EAM (force field) run on TiPtAl2 in Pmc2_1, No. 26 finished: cell volume V (8 atoms) = 129.5 Å³
r²SCAN+rVV10 run on cubic CdO2 finished: cell volume V = 148.1 Å³, number of atoms in the cell = 12